Calculated properties

Compound & Space group & Functional & Remark & Result \\
\hline
Co₅Ni₂ & C2/m & DFT-r2SCAN & - & nearest neighbours (Ni–Ni) 2.43 Å; nearest neighbours (Co–Co) 2.45 Å \\
TaNi₄Zn₅ & P4/mmm & DFT-r2SCAN & - & mean Bader basin volume (Ta) 16.3 Å³; mean Bader basin volume (Ni) 12.1 Å³; mean Bader basin volume (Zn) 11.8 Å³ \\
Y5In2O2 & Imma & DFT-r2SCAN & metallic, and in good metals electrons carry most of the heat & bulk over shear modulus 2.10; longitudinal sound speed 4.69 km/s; transverse sound speed 2.53 km/s; mean sound speed 2.83 km/s; Debye temperature 293 K; minimum lattice thermal conductivity 0.66 W/(m K) \\
As₂SO₆ & C2/c & DFT-PBEsol & - & elastic Debye temperature 195.9 K \\